Calculated properties

Compound; Symmetry; System; Theory; Seebeck coefficient S at T = 300 K and doping concentration 1e+18 cm⁻³ [μV K⁻¹]; Seebeck coefficient S at T = 300 K and doping concentration 1e+19 cm⁻³ [μV K⁻¹]; Seebeck coefficient S at T = 300 K and doping concentration 1e+20 cm⁻³ [μV K⁻¹]; Seebeck coefficient S at T = 300 K and doping concentration 1e+21 cm⁻³ [μV K⁻¹]
rhombohedral Ba2CdB6O12; R-3; p-type carriers; r2SCAN with spin–orbit coupling; 735; 536; 338; 140